Calculations on Sc12Co5Zn (Immm) with DFT (r2SCAN) yield a maximum sphere-projected spin moment of 1.19 μ_B.
Calculations on YMn2Ga4 (I4/mmm) with DFT (r2SCAN) yield a maximum sphere-projected spin moment of 3.44 μ_B.
With DFT (r2SCAN), we obtain for YAlIrO6 (P-31c) a maximum sphere-projected spin moment of 1.11 μ_B.
Calculations on Li2CrCl4 (C2/c) with r²SCAN+U yield a maximum sphere-projected spin moment of 3.46 μ_B, a mean spin splitting ⟨ΔEs⟩ of the filled bands (topmost 1 eV) of 0.008 eV, a mean spin-splitting energy over the first 1 eV of the unoccupied bands of 0.005 eV and a ΔE (lowest non-altermagnetic order minus lowest altermagnetic order) of 0.1 meV per magnetic atom.